DFT results

[r2SCAN] K3NaRh2O6 (space group C2/m): plasma frequency = 0.43 eV, rms electron group velocity at EF = 1.81 ×10⁵ m/s, bulk resistivity × electron mean free path = 541 ×10⁻¹⁶ Ω m², smallest intraband plasma frequency = 0.01 eV, max. plasma freq. = 0.53 eV, ρ0λ along the best axis = 352 ×10⁻¹⁶ Ω m²
[r2SCAN] TiPd2Pt9 (space group P4/mmm): orbital-resolved DOS at EF for Ti 3d (eV⁻¹ per Ti atom) = 0.29, orbital-resolved DOS at EF for Pd 4d (eV⁻¹ per Pd atom) = 1.13, orbital-resolved DOS at EF for Pt 5d (eV⁻¹ per Pt atom) = 1.15
[r2SCAN] Y3Cu2Ga (space group P4/mmm): N(EF) = 0.63 per eV per atom
[r2SCAN+rVV10 shifted to the HSE06 gap] monoclinic C12H12N6O2 (space group P21/c, #14): direct absorption edge (α = 1 μm⁻¹) = 3.90 eV, calculated optical absorption onset relative to Eg = 0.00 eV, direct absorption edge (α = 10 μm⁻¹) = 3.94 eV, direct absorption coefficient at 589 nm = 0.00 per μm, ideal solar cell efficiency η (thickness L = 0.5 μm, direct absorption) = 0.1 %
[MACE-MPA-0 (machine-learned potential)] MoPt7 (space group I4/mmm): V/N = 16 Å³ per atom
[r2SCAN] lapieite (NiCuSbS3): ion-clamped dielectric constant = 18.4, ε_ionic = 7.90, index of refraction = 4.28, birefringence = 0.513, reflectance in the transparent region below the gap = 0.386, electronic part of the polarisability (αel) = 22.9 Å³ per formula unit
[r2SCAN] trigonal W3V8Ti(0001) (space group P3m1, #156) (remark: on the Ti side of (0001), with the saddle 0.91 eV below the gas): dissociative adsorption barrier of gas-phase H2O (r2SCAN) = 0.00 eV
[r2SCAN+rVV10] monoclinic AcCs3Sb2Te6 (space group C2/m, #12), recoil-free γ-ray resonance absorption by antimony-121: isomeric shift of Sb referred to InSb = -7.29 mm/s, Sb Mössbauer quadrupole coupling constant e²qQ = 0.78 mm/s, electric field gradient Vzz at Sb = -1.78 ×10²¹ V/m², EFG asymmetry parameter η at the Sb site = 0.01
[r2SCAN] monoclinic RbSbF4 (space group C2, #5) (remark: doubtful: two programs disagree under PBEsol): a = 7.802 angstrom
[r2SCAN+rVV10] triclinic CoEr6Br10 (space group P-1, #2): electric field gradient Vzz at Co = 10.9 ×10²¹ V/m², EFG asymmetry parameter η at the Co site = 0.07, magnitude of the Co quadrupole coupling constant = 111 MHz, Co NQR frequency ν_NQR (highest line) = 23.8 MHz
[r2SCAN] Ta3W (space group Immm): 1D u_rms(Ta) at 0 K = 0.028 angstrom, 1D u_rms(W) at 0 K = 0.027 angstrom
[r2SCAN+U] orthorhombic V3(PO4)2 (vanadium(II) phosphate) (space group Cmce, #64): volumetric mass density = 4.23 g/cm³, formation energy with respect to competing phases = 25 meV/atom